First-principles data

With r2SCAN + SOC, we obtain for Rh2Th [P6_3/mmc, No. 194] (remark: The undoped crystal's own electrons and holes change the coefficient by 10 μV/K or more up to 10²¹ per cm³ at 300 K, up to 10²¹ at 600 K and up to 10²¹ at 900 K, and the second set's often at heavier doping and lower temperature too. Those values, of which some even have their sign reversed, hang on the overlap, and on giving electrons and holes the same relaxation time. HSE06 gives these bands no gap) a undoped Seebeck coefficient (300 K) of -5 μV/K, a undoped Seebeck coefficient (600 K) of -5 μV/K and a undoped Seebeck coefficient (900 K) of -6 μV/K.
Calculations on Ti vacancy in Ti3O3N2 [Cmcm] (site 4c at 0 0.2 0.25) with r2SCAN with HSE06 band edges (remark: further charges may be stable) yield an emission width at 300 K (hole capture at charge 0) of 0.64 eV.
Calculations on K on Ba's site in BaGa2Si2O8 [C2/c] with r2SCAN with HSE06 band edges (remark: further charges may be stable) yield an emission width at 300 K (electron capture at charge 0) of 0.84 eV.
With r2SCAN meta-GGA, we obtain for CaMgSr [I4mm, No. 107] a permittivity at 633 nm (ε1) of -8.9 and a permittivity at 633 nm (ε2) of 5.5.
Calculations on YbBr2 (ytterbium(II) bromide) [Pbcn, No. 60] with HSE06 hybrid DFT yield a calculated least direct gap of 3.14 eV.
Calculations on AuCl6Cs2Cu [I4/mmm, No. 139] with LC-ωPBE yield a calculated band gap of 6.1 eV.
With DFT (PBEsol), we obtain for C4Si2TiW [P3m1, No. 156] a calculated band gap of 0.0 eV.
Calculations on Ag3PSe4 [Pmn2_1, No. 31] with HSE12 yield a calculated smallest direct gap of 1.914 eV.